Calculated properties

[r²SCAN with HSE06 band edges] ZnAl2GeN4 (I-42m), Al on Ge's site: transition level above valence band (0/-1) = 0.82 eV, transition level below conduction band (0/-1) = 3.41 eV
[DFT-r2SCAN] La3IrZn3 (C2/m): states at the Fermi level = 0.82 per eV per atom